Compound  Symmetry  Functional  Unit cell volume (hexagonal axes) [Å³]  Number of atoms in the cell
ordered Sc₀.₈Ga₀.₂N  R3̄m  r²SCAN  331.6  30